Simulation summary

bismuth iron oxide (space group Cc) | hybrid DFT (HSE06) | cell volume V (Z = 4) 273.6 Å³
AlNi2Cu5 (space group C2/m) | PET-OMAD-S (machine-learned potential) | unit cell volume 180.9 Å³ | number of formula units Z 2